| Formula | Symmetry | Theory | Remark | Result |
|---|---|---|---|---|
| triclinic CaZn15V16O48 | P1, no. 1 | r2SCAN+U | the magnetic order is undecided | total magnetic moment 16.0 μB per formula unit |
| tetragonal Fe3Co4Si | I4_1/amd, no. 141 | r²SCAN | another spin order may be lower | total spin moment 15.58 μB/formula unit |
| monoclinic Se10I2 | C2, no. 5 | r2SCAN+rVV10 | - | net moment 0.00 μB per formula unit |
| Rh2Pd7 | Fmmm | HSE06 | doubtful; another spin order may be lower | total magnetic moment 6.31 μB per formula unit |
| VAu5 | Cmmm | r²SCAN | - | magnetic moment 0.00 μB per formula unit |
| GdZn2 | P6/mmm | PBE | - | net moment per formula unit 7.46 μB |
| trigonal Cs2LiFeF6 | P-3m1, no. 164 | HSE06 | - | total spin moment per formula unit 0.00 μB |
| monoclinic Co4PdNi2 | Cm, no. 8 | PBEsol | another spin order may be lower | total magnetic moment 8.27 μB per formula unit |
| CsKAu2Cl6 | I-4m2 | r2SCAN+rVV10 | - | total spin moment 0.00 μB per formula unit |
| monoclinic La6Ni3Cu | P2_1/m, no. 11 | r²SCAN | - | total spin moment 0.59 μB per formula unit |
| ScSbS3 | R3m | r2SCAN+rVV10 | - | net moment 0.00 μB per formula unit |
| trigonal GaGeO3 | P-31m, no. 162 | HSEsol | - | total magnetic moment 0.00 μB/formula unit |
| Zr2GeN4 | Pmma | r²SCAN | - | magnetic moment 0.00 μB per formula unit |
| tetragonal PaPd6Bi | P4/mmm, no. 123 | LDA | - | magnetic moment per formula unit 0.00 μB |
| trirutile Fe2TeO6 | - | HSEsol | other calculations of this phase find no net moment | total magnetic moment 10.00 μB per formula unit |
| monoclinic Na4Hf3Ti9N16 | Pm, no. 6 | r²SCAN | - | magnetic moment per formula unit 0.00 μB |
| rhombohedral InAsTe3 | R3m, no. 160 | r2SCAN+rVV10 | - | total spin moment per formula unit 0.00 μB |
| orthorhombic NaLiAu | Pnma, no. 62 | r²SCAN | - | magnetic moment 0.00 μB/formula unit |
| hexagonal Sr24GaSb8O3(BO3)7 | P-6m2, no. 187 | r2SCANh | - | magnetic moment 0.00 μB/formula unit |
| tetragonal MnCo | P4/mmm, no. 123 | PBEsol | other calculations of this phase find no net moment | total magnetic moment per formula unit 0.76 μB |
| KTi6Sb8 | P6/mmm | r2SCAN+rVV10 | - | total magnetic moment 0.00 μB/formula unit |
| monoclinic TlCaFeCl5 | C2/c, no. 15 | r2SCAN+U+rVV10 | - | magnetic moment 0.00 μB per formula unit |
| NbCr4C2N | R-3m | r²SCAN | - | net moment 0.00 μB per formula unit |
| RbK2SeF | Pna21 | r²SCAN | - | magnetic moment per formula unit 0.00 μB |
| rhombohedral SrTi(BO3)2 | R-3, no. 148 | HSE06 | - | total spin moment 0.00 μB per formula unit |
| rhombohedral Cs4Mn3V4O15 | R3, no. 146 | r2SCAN+U | the magnetic order is undecided | total magnetic moment 5.00 μB/formula unit |
| huntite-type YFe3(BO3)4 | R32, no. 155 | r2SCAN+U | - | total spin moment per formula unit 0.00 μB |
| cubic Mo2Co | Fm-3m, no. 225 | MS2 | not the ground state; doubtful | total spin moment per formula unit 1.49 μB |
| monoclinic Na(HF)2F·H2O | C2, no. 5 | r2SCAN+rVV10 | - | magnetic moment per formula unit 0.00 μB |
| Ce2ZrO6 | P-3m1 | r²SCAN | - | net moment per formula unit 0.00 μB |
| tetragonal Ti3SbH2 | P4_2/mmc, no. 131 | r²SCAN | - | magnetic moment 0.00 μB per formula unit |
| LaFeO3 perovskite | Pnma, no. 62 | r2SCAN+U | - | net magnetic moment 0.00 μB per formula unit |